Simulation summary

[r²SCAN+rVV10] CrTiV2O10 (No. 115): electron effective mass for density of states calculations = 2.2 m_e, electron effective density of states (Nc) at room temperature = 8.1e+19 per cm³, gap to the next-higher conduction band = 0.11 eV, effective mass of holes = 2.3 m_e, hole DOS effective mass = 2.6 m_e, hole effective density of states (Nv) at room temperature = 1.1e+20 per cm³
[r2SCAN] MgPd5Bi (No. 123) (remark: metallic, and in good metals electrons carry most of the heat): Pugh's ratio B/G = 2.95, speed of longitudinal sound waves = 4.24 km/s, vt = 2.05 km/s, Debye sound velocity vD = 2.31 km/s, θD = 265 K, κ_min = 0.69 W m⁻¹ K⁻¹